Simulation summary

hexagonal LaAl3C3 (space group P63/mmc) by r²SCAN+rVV10 → total magnetic moment 0.00 μB per formula unit